Computed values

Q: What does the study of a defect (r2SCAN, along one configuration coordinate) give for Ni on Cu's site in Li5CuS3 in I-4m2?
A: The width of the acceptor-related luminescence band at room temperature is 0.36 eV and the defect Huang-Rhys factor S is 6.9.